DFT results

Al₃PSe₃ (Cc, No. 9) | DFT-r2SCAN | electronic part of the relative permittivity at the r²SCAN level: 6.00
Y₂CdS₄ thiospinel | DFT-r2SCAN | electronic part of the relative permittivity at the r²SCAN level: 5.52
double perovskite Sr₂CaMoO₆ | DFT-r2SCAN | electronic part of the relative permittivity at the r²SCAN level: 4.29
Cs₂NaAlH₆ (Fm3̄m, No. 225) | DFT-r2SCAN | electronic part of the relative permittivity at the r²SCAN level: 3.45
cubic lithium zinc antimonide | DFT-r2SCAN | electronic part of the relative permittivity at the r²SCAN level: 14.59
KGa₃ (I4̄m2, No. 119) | DFT-r2SCAN | electronic part of the relative permittivity at the r²SCAN level: 26.33
CsInO₂ (P6₃/mmc, No. 194) | DFT-r2SCAN | electronic part of the relative permittivity at the r²SCAN level: 4.24
YAuO₂ (P6₃/mmc, No. 194) | DFT-r2SCAN | electronic part of the relative permittivity at the r²SCAN level: 5.13
NaRaAs (P6̄2m, No. 189) | DFT-r2SCAN | electronic part of the relative permittivity at the r²SCAN level: 8.04
K3SbS4 (Cmc21) | DFT-r2SCAN | electronic part of the relative permittivity at the r²SCAN level: 3.71
SrCaSeS3 (C2) | DFT-r2SCAN | electronic part of the relative permittivity at the r²SCAN level: 5.71
LiInSnTe₄ (I4̄, No. 82) | DFT-r2SCAN | electronic part of the relative permittivity at the r²SCAN level: 8.39